Simulation summary

Crystal; Symmetry; Case; Method; Remark; Result
CFN; Imm2; -; GLLB-SC; doubtful; direction-averaged hole mass mh (harmonic mean) 5.611 m_e
LuAu4; I4/m; -; DFT (r2SCAN); -; "5d-projected electron count per Lu site in the occupied bands 2.4; centroid of the occupied Lu 5d PDOS (EF = 0) -3.49 eV; 4f-projected electron count per Lu site in the occupied bands 14; centroid of the occupied Lu 4f PDOS (EF = 0) -5.05 eV; 5d-projected electron count per Au site in the occupied bands 9.7; centroid of the occupied Au 5d PDOS (EF = 0) -4.70 eV"
EuLuCuTe3; Cmcm; -; r²SCAN+rVV10; -; magnetization M 1.17 μ_B/atom
KGeClF2; P21/m; -; DFT (r2SCAN); -; "energy above the convex hull 52 meV per atom; energy of cohesion 3.80 eV per atom; density 2.76 g/cc"
Ta3Zn2N; P4132; (001) surface, 5.2 Å film; r²SCAN+rVV10; doubtful: the gap is so narrow that the bands may be crossed or inverted; calculated VBM–CBM gap 0.04 eV
BaLa5Se8; I-4; -; r²SCAN+rVV10; -; resistivity–mean free path product along the worst axis 47.4 ×10⁻¹⁶ Ω m²
Rb3Ag2Br7; I4/mmm; -; r²SCAN+rVV10; -; "hyperbolic window width 0.40 eV; average interband dielectric loss factor ε″ over the 800–2500 nm band 5.8"
YMn3Ni2; P6/mmm; -; DFT (r2SCAN); -; B0 97 GPa
C5H9N2O8Y; C2221; -; r²SCAN+rVV10; -; electron band mass 6.30 m_e
CrTi6O12; P-1; -; r²SCAN+U; -; "mh* at 19° from [1−10] 6.1 m_e; effective hole mass along a direction tilted 12° from the normal to the a–b plane 16 m_e; mh* at 23° from [110] 28 m_e"
La3CuTiSe7; P63; -; PET-OMat-S (machine-learned potential); -; frequency of the lowest Γ-point optical mode (negative values denote imaginary frequencies) 44.73 cm-1
Sr2Pt4GaGe3; P-4m2; -; DFT (r2SCAN); -; "reflectivity for light of wavelength 450 nm 49 %; reflectivity for light of wavelength 550 nm 62 %; reflectivity for light of wavelength 633 nm 63 %; reflectivity for light of wavelength 650 nm 62 %"
Y2CSb; R-3m; -; DFT (r2SCAN); -; enthalpy of formation -0.80 eV per atom
CdSiAsP; Cc; hole trapped by its own lattice distortion; DFT (r2SCAN); no self-trapped carrier was found; E_trap 0.00 eV
PbSn3TeSe3; Amm2; -; DFT (r2SCAN); -; "density 6.493 g/cc; a-axis lattice constant 4.322 Å; lattice constant b 12.31 Å; c lattice constant 8.916 Å; average bond length from Te to its 6 closest atoms 3.174 Å; average bond length from Se to its 6 closest atoms 3.081 Å"
LaNi2Si; R-3m; -; DFT (r2SCAN); -; enthalpy of formation -0.66 eV per atom
ordered W0.5Mo0.5Se2; Cmm2; europium dopant on a tungsten site, in the growth regime where the defect forms most readily; r²SCAN+rVV10 with HSE06 band edges; -; "ΔEf(q = +1) with the Fermi energy at the VBM 4.32 eV; ΔEf(q = 0) with the Fermi energy at the VBM 4.14 eV; ΔEf(q = -1) with the Fermi energy at the VBM 4.50 eV; ΔEf(q = -2) with the Fermi energy at the VBM 5.21 eV; ΔEf(q = -3) with the Fermi energy at the VBM 6.58 eV"
wurtzite ZnO; P63mc; P on O's site; hybrid DFT (HSE06); -; 300 K emission peak width (FWHM) for capture of a VBM hole by the -1 charge state 0.48 eV
pyrochlore ytterbium dititanate; -; -; r²SCAN+D4; -; calculated min. direct gap 0.68 eV
Mg3FeO4; P-1; -; r²SCAN+U; -; magnetization M 0.00 μ_B/atom
HoAu; Pm-3m; -; DFT (r2SCAN); -; "C_abs/V of a small sphere in water (400–700 nm) 32 μm²/μm³; C_abs/V of a small sphere in water (700–1350 nm) 4.4 μm²/μm³"
Ni2SiTe4; Pm; -; r²SCAN+rVV10; -; average volume per atom 23.0 Å³/atom
EuInN; P4/nmm; -; DFT (r2SCAN); -; "N quadrupolar coupling constant CQ (absolute value) 1.86 MHz; position of the highest-frequency peak in the nitrogen NQR spectrum 1.39 MHz"
Hg3CdSe4; Pmn21; interstitial Cl; a hydrogen-like model (on r²SCAN's band mass); a hydrogen-like estimate; donor level below the CBM 0.00 eV